[r²SCAN+rVV10] Tl3OCl [#194]: shear modulus = 8.0 GPa, Young's modulus = 22.0 GPa, Poisson ratio = 0.38, density = 8.68 g/cm³, hydrostatic bulk modulus = 30.7 GPa, universal anisotropy index = 2.1
[r²SCAN+U] Ni5ZrO4(BO3)2 [#26]: shear modulus = 70 GPa, Young's modulus = 185 GPa
[r²SCAN] Ni5SiSb [P4/mmm]: shear modulus = 69.6 GPa, Young's modulus = 185 GPa, Poisson ratio = 0.33, density = 8.37 g/cm³, hydrostatic bulk modulus = 177 GPa, universal anisotropy index = 0.73
[r²SCAN] Ti5NbRh6 [#71]: shear modulus = 78.0 GPa, Young's modulus = 208 GPa, Poisson ratio = 0.34, density = 8.87 g/cm³, hydrostatic bulk modulus = 211 GPa, universal anisotropy index = 0.20
[r²SCAN] La2CoGa6 [#225]: shear modulus = 42.8 GPa, Young's modulus = 108 GPa, Poisson ratio = 0.27, density = 7.15 g/cm³, hydrostatic bulk modulus = 77.2 GPa, universal anisotropy index = 0.59
[r²SCAN+rVV10] Sr8As5Te [#82]: shear modulus = 24 GPa, Young's modulus = 60 GPa
[r²SCAN+rVV10] alpha-titanium nitride iodide: shear modulus = 33.1 GPa, Young's modulus = 80.9 GPa, Poisson ratio = 0.22, density = 5.02 g/cm³, hydrostatic bulk modulus = 33.3 GPa, universal anisotropy index = 5.3
[r²SCAN] Na2Ti2As2O [#139]: shear modulus = 41 GPa, Young's modulus = 102 GPa
[r²SCAN] La2Rh3Sb2 [#199]: shear modulus = 30.5 GPa, Young's modulus = 80.7 GPa, Poisson ratio = 0.32, density = 8.30 g/cm³, hydrostatic bulk modulus = 75.5 GPa, universal anisotropy index = 0.05
[r²SCAN] Ba4RhGa3 [#25]: shear modulus = 10.1 GPa, Young's modulus = 26.7 GPa, Poisson ratio = 0.31, density = 5.30 g/cm³, hydrostatic bulk modulus = 22.0 GPa, universal anisotropy index = 2.3
[r²SCAN] Cs2MnWN4 [#8]: shear modulus = 33 GPa, Young's modulus = 88 GPa
[r²SCAN] V6Si5 [Ibam]: shear modulus = 131 GPa, Young's modulus = 315 GPa
[r²SCAN] Sc2Rh2Au [#127]: shear modulus = 28.6 GPa, Young's modulus = 80.1 GPa, Poisson ratio = 0.40, density = 9.42 g/cm³, hydrostatic bulk modulus = 130 GPa, universal anisotropy index = 1.4
[r²SCAN] IrAuZn2 [#65]: shear modulus = 61.6 GPa, Young's modulus = 166 GPa, Poisson ratio = 0.35, density = 14.9 g/cm³, hydrostatic bulk modulus = 183 GPa, universal anisotropy index = 1.8
[r²SCAN+U] MnHfO3 [#148]: shear modulus = 58 GPa, Young's modulus = 156 GPa
[r²SCAN] h-ZrRuAs: shear modulus = 87.1 GPa, Young's modulus = 228 GPa, Poisson ratio = 0.31, density = 9.01 g/cm³, hydrostatic bulk modulus = 201 GPa, universal anisotropy index = 0.03
[r²SCAN+U] Ca3Mn2W2O12 [#1]: shear modulus = 78.6 GPa, Young's modulus = 199 GPa, Poisson ratio = 0.27, density = 5.81 g/cm³, hydrostatic bulk modulus = 139 GPa, universal anisotropy index = 0.32
[r²SCAN] SrP2TeO8 [#14]: shear modulus = 43.6 GPa, Young's modulus = 107 GPa, Poisson ratio = 0.23, density = 4.23 g/cm³, hydrostatic bulk modulus = 64.0 GPa, universal anisotropy index = 0.38
[r²SCAN] tungsten phosphide [#187]: shear modulus = 156 GPa, Young's modulus = 388 GPa
[r²SCAN] Sr5Zn2Ga [I4/mcm]: shear modulus = 14.0 GPa, Young's modulus = 35.1 GPa, Poisson ratio = 0.25, density = 3.73 g/cm³, hydrostatic bulk modulus = 23.8 GPa, universal anisotropy index = 0.17
[r²SCAN] CaIr3B2 [#191]: shear modulus = 141 GPa, Young's modulus = 355 GPa
[r²SCAN+rVV10] C4H14N2O11S2U [#15]: shear modulus = 13.7 GPa, Young's modulus = 36.6 GPa, Poisson ratio = 0.34, density = 3.02 g/cm³, hydrostatic bulk modulus = 33.7 GPa, universal anisotropy index = 2.2
[GGA-PBEsol] PbPa15N16 [#229]: shear modulus = 85 GPa, Young's modulus = 227 GPa
[r²SCAN+rVV10] AgBS2 [#15]: shear modulus = 18.9 GPa, Young's modulus = 48.4 GPa, Poisson ratio = 0.28, density = 4.12 g/cm³, hydrostatic bulk modulus = 18.1 GPa, universal anisotropy index = 6.8